[r2SCAN+rVV10] glassy Al0.55Si0.26B0.19O1.63 (remark: a learned potential made the glass): average Z*(Al) = 2.75 e, average Z*(B) = 2.16 e, average Z*(O) = -1.69 e, average Z*(Si) = 3.17 e